Simulation summary

| formula | symmetry | case | theory | remark | result | experimental value |
|---|---|---|---|---|---|---|
| MgCdTe2 | Pmn21, #31 | cadmium on the tellurium site, 2a site (0, 0.08, 0.37), most favorable growth conditions for the defect | r2SCAN+rVV10 with HSE06 band edges | further charges may be stable | formation energy with the Fermi level at midgap 2.92 eV | - |
| Ag2In2Te3S | C2, #5 | - | r2SCAN's bands fitted to HSE06's (with spin-orbit coupling) | - | E_g used (HSE06+SOC) 0.94 eV | - |
| La3Si2O | C2/c, #15 | - | r2SCAN meta-GGA | - | La 5d electron count per atom (filled states) 1.9; occupied La 5d band center relative to the Fermi level -2.66 eV; La 4f electron count per atom (filled states) 0.2; occupied La 4f band center relative to the Fermi level -2.60 eV; Si 3p electron count per atom (filled states) 2.9; occupied Si 3p band center relative to the Fermi level -2.15 eV | - |
| PbHg2UO6 | R-3 | - | r2SCAN shifted to the HSE06 gap | - | long-wavelength refractive index 2.35; ε_inf 5.51; optical constant n at 589 nm 2.47; Δn (long-wavelength limit) 0.106; Δn(589 nm) 0.111; constringence 13 | - |
| Hf2Se4IBr3 | P1, #1 | - | r2SCAN+D3(BJ)-ATM | - | calculated electronic band gap 1.52 eV | - |
| Rh2Ir2Pt | P-3m1, #164 | - | r2SCAN meta-GGA | - | E_form 0.01 eV per atom | - |
| P63/mmc Zr(0001) on Fm-3m K2O(111) | - | - | r2SCAN+rVV10 with HSE06 band edges | this method failed a lab check: a barrier's change between two metals on one substrate | n-SBH 2.55 eV; p-SBH 0.67 eV | - |
| Ca3RuO6 | P21/c, #14 | calculated at 300 K | r2SCAN meta-GGA | - | size of cubic forces relative to harmonic forces in per cent for classical thermal motion 17; 100 × τ_4ph⁻¹/τ_total⁻¹ for heat-carrying modes 13; percentage of κ_lat carried by phonon coherences 18 | - |
| Ba2OsN4 | P21/m, #11 | - | HSE06 hybrid DFT | - | calculated electronic band gap 3.11 eV | - |
| o-hafnium oxide | Pca21, #29 | complex formed by magnesium at the hafnium position and yttrium at the hafnium position | HSE06 hybrid DFT | - | complex binding energy for Mg_{Hf}′′ + Y_{Hf}′ → (Mg_{Hf}–Y_{Hf})′′′ (energy released on pairing) -0.26 eV | - |
| Ba4MgSi2N6 | Fddd | - | HSE06 hybrid DFT | - | calculated E_g (direct) 2.72 eV; calculated energy gap including spin-orbit interaction 2.55 eV | - |
| Li3NpV2S6 | C2/m, #12 | - | r2SCAN meta-GGA | - | magnitude of the Np spin magnetic moment with spin-orbit coupling 2.85 Bohr magnetons; magnitude of the V spin magnetic moment with spin-orbit coupling 1.98 Bohr magnetons | - |
| Na7Fe3O8 | P-1, #2 | - | HSE06 hybrid DFT | - | calculated E_g (direct) 3.71 eV | - |
| SrPbP | P4/nmm, #129 | P = 4.5 GPa | HSE06 hybrid DFT | without LO-TO splitting | ω_max(Γ) 353 cm⁻¹ | - |
| Ca2Rh2GaSn3 | Cm, #8 | Sn-119 Moessbauer spectrometry | r2SCAN meta-GGA | - | average isomer shift relative to CaSnO3 or SnO2 1.83 mm/s | - |
| Hg2Ge2AsP3 | C2, #5 | calculated at 600 K | r2SCAN meta-GGA | - | median mean free path Λ of thermal energy carriers 17 nm; thermal-conductivity-weighted median phonon group velocity 1.9 km s⁻¹; median τ of heat-carrying phonons 11 ps | - |
| MgMnB4 | P6/mmm, #191 | - | r2SCAN meta-GGA | - | ε_1 at 633 nm 4.6; optical dielectric constant (imaginary part, 633 nm) 9.4 | - |
| (SiO2)0.715(Y2O3)0.212(GeO2)0.073 glass | - | - | r2SCAN+rVV10 | a learned potential made the glass | ρ 3.442 g/cm³; Young's modulus (Y) 77.218 GPa; mean cation coordination number 4.850; bond length averaged over all bonds 1.951 Å; energy of formation ΔE_f -3.188 eV per atom | - |
| Sr2AuGe2Si | Fmmm | - | r2SCAN meta-GGA | - | second-order elastic constant C11 160 GPa; second-order elastic constant C12 21.3 GPa; second-order elastic constant C13 47.0 GPa; second-order elastic constant C22 95.5 GPa; second-order elastic constant C23 18.3 GPa; second-order elastic constant C33 163 GPa | - |
| K3AlF6 | Fm-3m | - | r2SCAN+rVV10 | - | E_form -3.46 eV per atom | K3AlF6 (I41/a): formation enthalpy = -3358.1 kJ/mol |
| Tb3Cu4Ge4 | Immm, #71 | - | r2SCAN meta-GGA | - | reflectance (λ = 450 nm) 47 %; reflectance (λ = 550 nm) 43 %; reflectance (λ = 633 nm) 48 %; reflectance (λ = 650 nm) 49 % | - |
| LiLa3B2O8 | P-3m1, #164 | - | r2SCAN+SOC | - | band gap E_g including spin-orbit coupling (r2SCAN) 4.71 eV | - |
| InAl3N4 | Cm, #8 | diffusion of interstitial aluminum, ion charge: 3, path: the easiest | HSE06 on a learned potential's paths | - | diffusion energy barrier 1.21 eV | - |
| beryllonite (sodium beryllium phosphate) | - | - | r2SCAN+D3 | - | cell parameter a 8.074 Å; cell length b 7.733 Å; c-axis length 16.235 Å; interaxial angle β 119.78 deg | - |